Calculated properties

Task: estimate the DFT (LDA) result for NaTiSe4 in P21/c.
Answer: unit cell volume 1093 Å³, number of formula units Z 8 and volume per atom 22.77 Å³